Computed values

La$_2$NiCuC (space group No. 123) (constrained to the La$_2$NiZnC lattice) was studied in r2SCAN, where its magnetic moment per atom equals 0.00 μB/atom.